1. tetragonal KZnGaP2 (space group #119): DFT (r2SCAN) magnetic moment 0.00 μB per formula unit
2. monoclinic BaY(PO4)2 (space group #12): DFT (r2SCAN) magnetic moment 1.00 μB per formula unit
3. cubic Co3ZnN (space group #221): DFT (r2SCAN) magnetic moment 3.56 μB per formula unit
4. rhombohedral SrCa3Rh8 (space group #160): DFT (r2SCAN) magnetic moment 2.02 μB per formula unit
5. Ac3BeAlS7 (space group P63): DFT (r2SCAN) magnetic moment 0.00 μB per formula unit
6. tetragonal EuWO4 (space group #88): DFT (r2SCAN) magnetic moment 7.00 μB per formula unit
7. tetragonal KMnSb (space group #129): DFT (LDA) magnetic moment 0.00 μB per formula unit
8. tetragonal LaCrO4 (space group #88): hybrid DFT (HSE06) magnetic moment 1.00 μB per formula unit
9. trigonal Cu2SiSe3 (space group #144): r2SCAN+D4 magnetic moment 0.00 μB per formula unit
10. monoclinic Ba2Sn3O8 (space group #12): DFT (r2SCAN) magnetic moment 0.00 μB per formula unit
11. cubic Li2CuAs (space group #216): DFT (r2SCAN) magnetic moment 0.00 μB per formula unit
12. orthorhombic Bi3AlO6 (space group #36): r2SCANh magnetic moment 0.00 μB per formula unit
13. ThCuAsO (space group P4/nmm): DFT (r2SCAN) magnetic moment 0.00 μB per formula unit
14. monoclinic GdCd4O(BO3)3 (space group #8): r2SCAN+D4 (remark: in its own antiferromagnetic order) magnetic moment 0.00 μB per formula unit
15. hexagonal Hf2Zr3VN6 (space group #189): PBEsol+SOC (remark: another spin order may be lower) magnetic moment 0.70 μB per formula unit
16. β-NaVO3: DFT (r2SCAN) magnetic moment 0.00 μB per formula unit
17. tetragonal FeCo2PdN (space group #123): DFT (LDA) magnetic moment 5.80 μB per formula unit
18. cubic SrIn6Al (space group #225): DFT-PBEsol magnetic moment 0.00 μB per formula unit
19. trigonal Li2BO (space group #164): DFT-PBE magnetic moment 0.00 μB per formula unit
20. tetragonal BaFe2AmO5 (space group #123): r2SCAN+U magnetic moment 0.00 μB per formula unit
21. tetragonal La2CrCo3P4 (space group #115): DFT-PBEsol (remark: another spin order may be lower) magnetic moment 2.33 μB per formula unit
22. monoclinic La2Mo3O12 (space group #15): DFT (r2SCAN) magnetic moment 0.00 μB per formula unit
23. In2O3 (space group P-3m1): r2SCAN+rVV10 magnetic moment 0.00 μB per formula unit
24. stoiberite (Cu5V2O10): r2SCANh (remark: the magnetic order is undecided) magnetic moment 1.00 μB per formula unit